orthorhombic CaZrO3(010) on top of t-ZrO2(001); r²SCAN+rVV10 with HSE06 band edges; band offset VBM(CaZrO3) − VBM(ZrO2): 0.171 eV; band offset CBM(CaZrO3) − CBM(ZrO2): 0.112 eV
C2/c BiO2(111) on P41212 TeO2(110); r²SCAN+rVV10 with HSE06 band edges; band offset VBM(BiO2) − VBM(TeO2): -0.877 eV; band offset CBM(BiO2) − CBM(TeO2): -2.69 eV